Q: What does r2SCAN give for LaNbMnGe2 (space group I-4m2)?
A: The maximum ρλ over the transport axes is 31.2 ×10⁻¹⁶ Ω m² and the spin polarization of the current is -31 %.

Q: What does MACE-MPA-0 (machine-learned potential) give for KNaLiSb (space group R3m)?
A: The G_H is 9.92 GPa, the Hill Young's modulus E_H is 24.46 GPa, the C11 is 36.41 GPa, the C12 is 9.74 GPa, the C13 is 7.07 GPa and the C33 is 21.64 GPa.

Q: What does r2SCAN give for ZnEuCsO₃ (space group Cmcm)?
A: The density of states effective mass for electrons is 10 m_e, the electron effective density of states (Nc) at room temperature is 8.3e+20 cm⁻³, the ΔE to next CB (same spin) is 0.00 eV, the ΔE from CBM to opposite-spin CBM is 2.19 eV, the effective mass of a hole (m*_h) is 3.0 m_e and the hole DOS mass m_dh is 4.2 m_e.

Task: estimate the a model fitted to full electron-phonon transport (PBEsol, on bands fitted to HSE06's, with spin-orbit coupling) result for BeCd₃S₄ (space group I-42m).
Answer: optimal orientation-averaged p-type S²σ from a model fitted to full e-ph matrix elements 8.2 μW/(cm K²)

Task: estimate the r2SCAN+rVV10 result for PbCdO₂ (space group Pmm2) (at 8 GPa).
Answer: mean atomic volume 14 Å³ per atom

Task: estimate the r2SCAN+D3(BJ) result for C₁₈H₁₀Cl₂O₂S₂ (space group P-1) (+1.5% uniaxial strain along [100]) (remark: doubtful).
Answer: effective mass of electrons 4.99 m_e

Task: estimate the r2SCAN result for CsPtWO6 (space group Imma).
Answer: saturation magnetic polarisation J_s 0.039 T and spin polarization of the density of states at the Fermi level -57 %

Task: estimate the r2SCAN result for FeIr4Ga3 (space group P4/mmm).
Answer: occupation n_3d per Fe atom 6.4, iron 3d band centre (filled states only, Fermi level at zero) -4.46 eV, occupation n_5d per Ir atom 8.1, iridium 5d band centre (filled states only, Fermi level at zero) -3.83 eV, occupation n_4s per Ga atom 1.0 and gallium 4s band centre (filled states only, Fermi level at zero) -8.93 eV

Q: What does r2SCAN give for Mn2ZnAl (space group P4/mmm)?
A: The magnetic moment is 0.0 Bohr magnetons per atom.

Q: What does r2SCAN+rVV10 give for a dilute Mg solute in MoTe2 (space group P21/m) (remark: it replaces Mo)?
A: The enthalpy of solution at saturation is 2.09 eV and the misfit volume ΔV is 8.7 Å³ per solute atom.

Task: estimate the r2SCAN shifted to the HSE06 gap result for HgPdK₂H₆ (space group Fm-3m).
Answer: long-wavelength index of refraction 2.89, optical dielectric constant 8.37, refractive index at 589 nm 4.09, direct-transition absorption onset at α = 1 × 10⁴ cm⁻¹ 1.58 eV, calculated onset–gap separation (E_onset − E_gap) 0.01 eV and direct-transition absorption onset at α = 10 × 10⁴ cm⁻¹ 1.74 eV

Task: estimate the r2SCAN+rVV10 result for amorphous Hf80Al20 oxynitride with 50% N (remark: a learned potential made the glass).
Answer: Cahill minimum lattice thermal conductivity at room temperature 0.97 W/(m·K), glass-limit thermal conductivity from Cahill's formula for T ≫ Θ_D 1.1 W/(m·K), longitudinal speed of sound 5.12 km/s and shear wave speed 2.69 km/s

Task: estimate the r2SCAN result for YPd2Zn (space group Pmmn).
Answer: bare conduction-electron plasma energy E_p 5.18 eV, minimum Drude plasma frequency over polarization directions 4.19 eV, energy of the lowest-lying plasmon 12.22 eV, localized surface plasmon resonance quality factor −ε_1/ε_2 at 633 nm 0.43, total solar absorptance of an opaque surface 37 % and light transmittance τ_v of a 10 nm layer 37 %

Q: What does HSE06 give for GaCaCsS₃ (space group Cmcm)?
A: The calculated E_g is 3.1 eV.

Task: estimate the r2SCAN result for NiZr₂Si (space group Amm2).
Answer: modulus of rigidity 65.5 GPa, tensile modulus 171 GPa, negative ratio of transverse to axial strain 0.30, crystallographic density D_x 6.40 g/cm^3, B 143 GPa and universal anisotropy 1.4

Q: What does r2SCAN+rVV10 give for Fm-3m VN(100) on P4/mmm BaNb7O9(001)?
A: The ideal work of separation (W_sep) is 2.26 J/m^2, the minimum distance across the interface d_min is 2.16 Å and the work function of VN minus that of BaNb₇O₉ is 0.676 eV.

Task: estimate the PBEsol result for C1b RhMnSb.
Answer: magnetic moment 1.1 Bohr magnetons per atom
Experimentally, it has a saturation moment per atom of 1.21 μB (C1_b half-Heusler).

Q: What does r2SCAN give for VIr7 (space group P-6m2)?
A: The crystallographic density D_x is 20.66 g/cm^3, the average nearest-neighbour interatomic distance is 2.685 Å, the a-axis lattice constant is 5.456 Å, the lattice parameter c is 4.354 Å and the ⟨d_NN⟩ (Ir site, 12-fold coordination) is 2.707 Å.

Q: What does r2SCAN give for SnIrS (space group P21/c) (at 300 K)?
A: The median mean free path of heat carriers is 89 nm, the median v_g (heat carriers) is 2.3 km/s and the median phonon scattering time for heat-carrying modes is 35 ps.

Q: What does optB86b-vdW give for Nb₂TaTe₆ (space group C2/m)?
A: The magnetic moment is 0.0 Bohr magnetons per atom.

Q: What does r2SCAN with HSE06 band edges give for the Ni₃Si/Si(001) interface, with interfacial In (remark: this method failed its lab check)?
A: The barrier height Φ_Bn is 0.62 eV and the barrier height Φ_Bp is 0.50 eV.

Q: What does r2SCAN+rVV10 give for In₄MnCdS₈ (space group P-4)?
A: The ΔE_hull is 60 meV/atom, the cohesion energy is 3.65 eV per atom and the crystallographic density D_x is 4.19 g/cm^3.

Task: estimate the PBEsol result for In₄AgTa₅ (space group P4/mmm).
Answer: density of states N(E) averaged over approximately E_F ± 0.2 eV 0.575 states/eV per atom

Q: What does r2SCAN give for Nb₂MgSe₄ (space group C2/m)?
A: The B is 73.8 GPa.

Task: estimate the HSE06 result for gadolinium oxide (space group C2/m).
Answer: calculated minimum direct energy gap 5.34 eV and bandgap calculated with spin–orbit coupling (SOC) 5.30 eV
Experimentally, Gd2O3 (bixbyite, Ia-3) has a band gap of 5.3 eV.

Q: What does r2SCAN give for Al₃Au₂Ba₃ (space group Cmcm)?
A: The absorption cross section per particle volume (C_abs/V) for a small sphere immersed in water, 400 to 700 nm is 22 μm²/μm³ and the absorption cross section per particle volume (C_abs/V) for a small sphere immersed in water, 700 to 1350 nm is 8.3 μm²/μm³.

Q: What does r2SCAN give for Ga₅Ag₇La (space group Imm2)?
A: The average partial charge on lanthanum by Bader partitioning is 1.50 e, the average partial charge on silver by Bader partitioning is -0.24 e and the average partial charge on gallium by Bader partitioning is 0.04 e.

Q: What does r2SCAN give for orthorhombic lithium magnesium nitride (at 600 K)?
A: The cubic anharmonicity of the forces at classical thermal amplitudes as a percentage of the harmonic term is 21, the percentage share of four-phonon interactions in the scattering of heat-conducting phonons is 16 and the percentage contribution of tunneling to thermal conductivity is 21.

Task: estimate the r2SCAN+rVV10 result for Cs6SrI8 (space group R-3).
Answer: ΔE_hull 31 meV/atom, cohesion energy 3.02 eV per atom, crystallographic density D_x 4.02 g/cm^3 and DFT+SOC formation energy -1.793 eV per atom

Task: estimate the r2SCAN+rVV10 result for SnCa₅Se₆ (space group C2/m) (remark: without LO-TO splitting).
Answer: highest Γ-point phonon frequency 241 cm⁻¹

Q: What does r2SCAN give for SnTi₃O₈ (space group Immm)?
A: The ΔE_hull is 37 meV/atom, the cohesion energy is 6.26 eV per atom, the crystallographic density D_x is 4.98 g/cm^3 and the DFT+SOC formation energy is -2.923 eV per atom.

Task: estimate the r2SCAN result for CoCu₄Ru₃ (space group Amm2) (remark: doubtful: the cells may differ in a second way, such as a distortion that only some of them made, so their differences needn't come from the stated change).
Answer: density of states N(E) averaged over approximately E_F ± 0.2 eV 0.984 states/eV per atom